Calculated properties

At the r2SCAN with the gap of HSE06, with independent particles level, InMoO<sub>6</sub>Sc (Pbcn) (gap: HSE06, wavelength: 248, period: 100, width: 30, height: 150) shows a film's refractive index n at 248 nm of 2.52 and a film's extinction coefficient k at 248 nm of 1.65.